Simulation summary

cubic AsCuLiPd (space group F-43m)
functional: DFT-r2SCAN
magnetic moment: 0.00 μB per atom